Within r2SCAN, ScHfSn in P4/nmm, #129 is found to have a unit cell volume of 140.0 Å³ and a number of formula units Z of 2.
Within r2SCAN, TiMoRuPt in Pmmm, #47 is found to have a unit cell volume (4 atoms) of 59.48 Å³.
Within r2SCAN, Zr2Ag in I4/mmm is found to have a unit cell volume of 127.8 Å³ and a number of formula units Z of 2.
Pb4SnSe2Te3 in Imm2, #44 was studied in PET-OMat-S (machine-learned potential), where its unit cell volume (Z = 2) equals 656.9 Å³ and its volume per atom equals 32.85 Å³.
GaAl15Si8Se8 in C2, #5 was studied in r2SCANh, where its unit cell volume equals 1494 Å³ and its number of atoms in the cell equals 64.
CaY2Pt2Au in I4mm was studied in MACE-MPA-0 (machine-learned potential), where its unit cell volume (24 atoms) equals 537.1 Å³.
Within r2SCAN+rVV10, YCuS2 in P2_1/c, #14 is found to have a unit cell volume (16 atoms) of 293.4 Å³.
YFeGe in P4/nmm, #129 was studied in r2SCAN, where its unit cell volume equals 109.6 Å³ and its number of formula units Z equals 2.
Within PBEsol, ZrTa6 in R-3, #148 is found to have a unit cell volume (hexagonal axes, 21 atoms) of 381.7 Å³ and a volume per atom of 18.18 Å³.
Within LDA, ScSbSeTe2 in P2_1/m, #11 is found to have a unit cell volume of 284.3 Å³ and a number of formula units Z of 2.
B1 strontium oxide was studied in WC, where its unit cell volume (Z = 4) equals 134.7 Å³ and its volume per atom equals 16.83 Å³.
Within PBE, Ca4GeBr4 in P-43m, #215 is found to have a unit cell volume of 325.3 Å³ and a number of formula units Z of 1.
Within SevenNet-l3i5 (machine-learned potential), Au2Ag3In in P-6m2, #187 is found to have a unit cell volume of 113.2 Å³ and a number of atoms in the cell of 6.
Ga2S2Te in I4_1md, #109 was studied in PBEsol, where its unit cell volume equals 502.4 Å³, its number of formula units Z equals 4 and its volume per atom equals 25.12 Å³.
Within r2SCAN, K3SbS4 in I-43m is found to have a unit cell volume of 465.1 Å³, a number of atoms in the cell of 16 and a volume per atom of 29.07 Å³.
SrCdYTaO6 in F-43m, #216 was studied in SevenNet-0 (machine-learned potential), where its unit cell volume equals 576.5 Å³ and its number of formula units Z equals 4.
Within SevenNet-l3i5 (machine-learned potential), MnFeV2O7 in C2, #5 is found to have a unit cell volume of 288.1 Å³ and a number of atoms in the cell of 22.
Within r2SCANh, SrCa2LaMnFeNb2O12 in Cc, #9 is found to have a unit cell volume (Z = 4) of 1000 Å³.
Within SevenNet-0 (machine-learned potential), La2SbSe in R-3m, #166 is found to have a unit cell volume (hexagonal axes, Z = 3) of 381.8 Å³ and a volume per atom of 31.81 Å³.
Mo32OS63 in P3m1 was studied in r2SCAN+rVV10, where its unit cell volume equals 1729 Å³ and its number of formula units Z equals 1.
Li3Cu2Zn3 in P4mm, #99 was studied in PBE, where its unit cell volume (8 atoms) equals 110.8 Å³ and its volume per atom equals 13.85 Å³.
Pb3STeSe in Cmcm, #63 was studied in HSE06, where its unit cell volume equals 728.2 Å³ and its number of formula units Z equals 4.
Within optB88-vdW, phase II cesium nitrate is found to have a unit cell volume (Z = 9) of 777.6 Å³.
LiAgGeO3 in Pmm2, #25 was studied in PBE, where its unit cell volume (Z = 2) equals 168.3 Å³ and its volume per atom equals 14.02 Å³.